Calculated properties

At the r²SCAN level, Be9Hg2Te9 (P3m1) shows a magnetic moment per atom of 0.00 μB per atom.
According to r²SCAN, CoMnNb (Imma) has a magnetic moment per atom of 0.00 μB per atom.
According to r²SCAN, Ta3AlN6 (Ia-3) has a magnetic moment per atom of 0.00 μB per atom.
At the r²SCAN level, Al4Ni3Mn (Pmmm) shows a magnetic moment per atom of 0.00 μB per atom.
According to r²SCAN, Al10Mn (Fd-3m) has a magnetic moment per atom of 0.18 μB per atom.
At the r2SCAN+rVV10 level, Mo2TaTe4Se2 (R3m) shows a magnetic moment per atom of 0.00 μB per atom.
At the r²SCAN level, Ru2GdP2 (I4/mmm) shows a magnetic moment per atom of 0.00 μB per atom.
At the LAK level, Ni5FeAs (P4/mmm) (at 7.5 GPa) shows a magnetic moment per atom of 0.80 μB per atom.
At the r²SCAN level, Hf2Y2O5Se2 (I4/mmm) shows a magnetic moment per atom of 0.00 μB per atom.
At the r2SCAN+SOC level, Cd2MnI6 (P-31m) shows a magnetic moment per atom of 0.56 μB per atom.
According to PBEsol, cubic SrVO3 (Pm-3m) (+2.25% shear strain between [110] and [001]) (remark: doubtful: the k-mesh, or the interpolation on it, may be too coarse) has a magnetic moment per atom of 0.07 μB per atom.
According to r²SCAN, Ni2Mn2SiSb (I-42d) has a magnetic moment per atom of 1.21 μB per atom.